{"formula": "amorphous Ta₂₈.₅₇O₇₁.₄₃", "case": "point defect Cl_O", "xc": "HSE", "remark": "this method failed its lab check; a learned potential made the glass", "standard deviation over sites of the transition level above valence band (+1/0) [eV]": 0.19}